Calculated properties

the (100) AlBN₂ surface [P4̄m2] (9.8 Å slab) was studied in DFT (PBEsol), where its conduction band minimum below the vacuum level equals 3.51 eV.
the (010) LaMgO₆SrTa surface [Pc] (terminated by O over O and La, from the bulk band edges) was studied in r2SCAN meta-GGA, where its conduction band minimum below the vacuum level equals 2.09 eV.
Within r²SCAN+D3(BJ)-ATM, a (112̄0)-oriented surface of magnesium cadmium zinc selenide Mg₂CdZnSe₄ [P3m1] (10.4 Å slab) is found to have a conduction band minimum below the vacuum level of 3.60 eV.
Within HSE06 hybrid DFT, the (001) As₄CdGe₂Zn surface [I4̄] (terminated by half a plane of CdGe over 2 As, from the bulk band edges) is found to have a conduction band minimum below the vacuum level of 3.85 eV.
Within HSE06 hybrid DFT, a (100)-oriented surface of potassium gold antimonide K₂AuSb [Cmcm] (terminated by K over AuSb, from the bulk band edges) is found to have a conduction band minimum below the vacuum level of 0.73 eV.
Within HSE06 hybrid DFT, a (112̄0)-oriented surface of lithium silver carbide LiAgC₂ [P6̄m2] (3.8 Å slab) is found to have a conduction band minimum below the vacuum level of 3.12 eV.
Within HSE06 hybrid DFT, a (112̄0)-oriented surface of rubidium rhodium fluoride Rb₂RhF₆ [P3̄m1] (5.9 Å slab) is found to have a conduction band minimum below the vacuum level of 4.97 eV.
Within HSE06 hybrid DFT, the (001) surface of AgPtAsS2 [Cmc21] (ending in As over AgPt, from the bulk band edges) is found to have a conduction band minimum below the vacuum level of 4.56 eV.
the (101) perovskite CuO₃Se surface (terminated by O over 2 Se, 2 O and 2 O, from the bulk band edges) was studied in r2SCAN meta-GGA, where its conduction band minimum below the vacuum level equals 5.64 eV.
A (101̄)-oriented surface of calcium ruthenium oxide Ca₄Ru₂O₉ [P2₁/c] (terminated by CaO₀.₅ (out of Ca₃O) over half a plane of O, 3 O, CaRu₂, 3 O, O and Ca₃O, from the bulk band edges) was studied in HSE06 hybrid DFT, where its conduction band minimum below the vacuum level equals 2.73 eV.
Within HSE06 hybrid DFT, a (100)-oriented surface of vanadium iridium germanide VIrGe [F4̄3m] (terminated by VGe over Ir, from the bulk band edges) is found to have a conduction band minimum below the vacuum level of 3.60 eV.
Within HSE06 hybrid DFT, the (110) surface of PbSn3Te4 [Cmmm] (ending in half a plane of PbSn over 2 Te, from the bulk band edges) is found to have a conduction band minimum below the vacuum level of 3.36 eV.